At the SCAN+rVV10 level, C1 Hg1 N2 in C2/m, No. 12 shows a cell volume (8 atoms) of 111.6 Å³. At the PBE+D3(BJ) level, Al1 In1 in P4/mmm, No. 123 shows a cell volume of 42.28 Å³ and a number of atoms in the cell of 2. According to r2SCAN+U, Cr2 O13 V4 in P2$_1$/c, No. 14 has a cell volume (76 atoms) of 1095 Å³. At the DFT-LDA level, Al1 Ga2 Pd2 in P$\bar{3}$m1, No. 164 shows a cell volume of 77.48 Å³, a number of formula units Z of 1 and a volume per atom of 15.50 Å³.